Simulation summary

- LiAgCaBr4 (Imma): r2SCAN+rVV10 cell volume (Z = 4) 775.0 Å³, volume per atom 27.68 Å³
- m-HfO2: r2SCAN+rVV10 volume of the unit cell (Z = 4) 135.4 Å³
- Mg3Co4Ge3 (Cmcm): r2SCAN unit cell volume (Z = 4) 593.2 Å³, volume per atom 14.83 Å³
- anatase TiO2: r2SCAN cell volume 137.5 Å³, number of formula units Z 4
- Sc3AlTe6 (R-3): r2SCAN unit cell volume (hexagonal axes, Z = 3) 876.6 Å³
- Cs3Sn2I4Br3 (Imm2): r2SCAN+rVV10 unit cell volume (24 atoms) 1082 Å³
- BaYCuO3 (P2/c): r2SCAN unit cell volume (24 atoms) 425.5 Å³
- Cu2Ti3V(PO4)6 (P1): r2SCAN+U volume of the conventional unit cell 445.0 Å³, number of atoms in the cell 36